{"formula": "CsPdPaTe3", "sg": "P21/m", "xc": "r2SCAN+rVV10", "shortest Pd–Te bond length [Å]": 2.71, "shortest Pa–Te bond length [Å]": 2.92, "shortest Cs–Te bond length [Å]": 3.76}
{"formula": "ordered CuIn₁.₅Ga₄.₅", "sg": "#71", "xc": "r²SCAN", "shortest Cu–Ga bond length [Å]": 2.55, "NN Ga–Ga separation [Å]": 2.63, "shortest In–Ga bond length [Å]": 2.97}
{"formula": "La₆CoAu₂N", "sg": "#14", "xc": "r²SCAN", "shortest La–N bond length [Å]": 2.62, "shortest La–Co bond length [Å]": 2.74, "shortest La–Au bond length [Å]": 3.11}
{"formula": "ZrCrFe", "sg": "#12", "xc": "r²SCAN", "shortest Cr–Fe bond length [Å]": 2.50, "NN Cr–Cr separation [Å]": 2.52, "shortest Zr–Fe bond length [Å]": 2.92}
{"formula": "RuOF", "sg": "P41212", "xc": "r²SCAN", "shortest Ru–O bond length [Å]": 1.91, "shortest Ru–F bond length [Å]": 2.10}
{"formula": "BaRh₃BAs", "sg": "#63", "xc": "r²SCAN", "shortest Rh–B bond length [Å]": 2.03, "shortest Rh–As bond length [Å]": 2.44, "shortest Ba–Rh bond length [Å]": 2.99}
{"formula": "SnGe₂Se₃", "sg": "#11", "xc": "r2SCAN+rVV10", "shortest Ge–Se bond length [Å]": 2.53, "shortest Sn–Se bond length [Å]": 2.70}
{"formula": "Zr₄Mo₂Sn₃C₃", "sg": "#15", "xc": "r²SCAN", "shortest Mo–C bond length [Å]": 2.16, "shortest Zr–C bond length [Å]": 2.29, "shortest Mo–Sn bond length [Å]": 3.00}
{"formula": "Ba₃Cr₂ZrO₉", "sg": "#5", "xc": "r2SCAN+U", "shortest Cr–O bond length [Å]": 1.87, "shortest Zr–O bond length [Å]": 2.08, "shortest Ba–O bond length [Å]": 2.77}
{"formula": "HgSnS", "sg": "#63", "xc": "r2SCAN+rVV10", "shortest Sn–S bond length [Å]": 2.59, "NN Hg–Hg separation [Å]": 2.93}
{"formula": "Sc₁₂Ni₅Bi", "sg": "#71", "xc": "r²SCAN", "NN Ni–Ni separation [Å]": 2.39, "shortest Sc–Ni bond length [Å]": 2.43, "shortest Sc–Bi bond length [Å]": 3.14}
{"formula": "Sr₄MgNb₃O₁₂", "sg": "#229", "xc": "r²SCAN", "shortest Nb–O bond length [Å]": 1.95, "shortest Mg–O bond length [Å]": 2.07, "shortest Sr–O bond length [Å]": 2.84}
{"formula": "Mg₂FeCoGe₂", "sg": "#72", "xc": "r²SCAN", "shortest Co–Ge bond length [Å]": 2.43, "shortest Fe–Ge bond length [Å]": 2.45, "shortest Mg–Ge bond length [Å]": 2.76}
{"formula": "RbZnInI₄", "sg": "#11", "xc": "r2SCAN+rVV10", "shortest Zn–I bond length [Å]": 2.58, "shortest In–I bond length [Å]": 3.47, "shortest Rb–I bond length [Å]": 3.57}
{"formula": "BiRuSbO₆", "sg": "#163", "xc": "r²SCAN", "shortest Ru–O bond length [Å]": 2.00, "shortest Sb–O bond length [Å]": 2.00, "shortest Bi–O bond length [Å]": 2.39}
{"formula": "NaTlSiF₆", "sg": "#149", "xc": "r²SCAN", "shortest Si–F bond length [Å]": 1.70, "shortest Na–F bond length [Å]": 2.28, "shortest Tl–F bond length [Å]": 2.80}
{"formula": "TiV₂Cl₆", "sg": "#12", "xc": "r2SCAN+U+rVV10", "shortest V–Cl bond length [Å]": 2.49, "shortest Ti–Cl bond length [Å]": 2.54}
{"formula": "Ta2Nb6V", "sg": "P-1", "xc": "r²SCAN", "NN Nb–Nb separation [Å]": 2.79, "shortest Nb–V bond length [Å]": 2.80, "shortest Ta–Nb bond length [Å]": 2.84}
{"formula": "MnCrV₄O₁₂", "sg": "#1", "xc": "r2SCAN+U", "shortest V–O bond length [Å]": 1.64, "shortest Cr–O bond length [Å]": 1.97, "shortest Mn–O bond length [Å]": 2.03}
{"formula": "KLi₂Sc₃S₆", "sg": "#12", "xc": "r²SCAN", "shortest Sc–S bond length [Å]": 2.53, "shortest Li–S bond length [Å]": 2.59, "shortest K–S bond length [Å]": 2.92}
{"formula": "SrZr(PO4)2", "sg": "P-3m1", "xc": "r²SCAN", "shortest P–O bond length [Å]": 1.50, "shortest Zr–O bond length [Å]": 2.07, "shortest Sr–O bond length [Å]": 2.73}
{"formula": "Mn₄Pd₅Pt", "sg": "#12", "xc": "r²SCAN", "shortest Mn–Pd bond length [Å]": 2.65, "shortest Mn–Pt bond length [Å]": 2.69, "shortest Pd–Pt bond length [Å]": 2.73}
{"formula": "KNiCoCl6", "sg": "P312", "xc": "r2SCAN+U+rVV10", "shortest Co–Cl bond length [Å]": 2.27, "shortest Ni–Cl bond length [Å]": 2.39, "shortest K–Cl bond length [Å]": 3.07}
{"formula": "LiPaAsO", "sg": "P4/nmm", "xc": "r²SCAN", "shortest Pa–O bond length [Å]": 2.35, "shortest Li–As bond length [Å]": 2.58}